HSEsol+SOC predicts that 2H-tantalum(IV) sulfide (P63/mmc, no. 194) (uniaxially strained by +2.4% along [1-100], zero transverse strain) has a density of states within about 0.2 eV of the Fermi level of 0.521 states/eV per atom.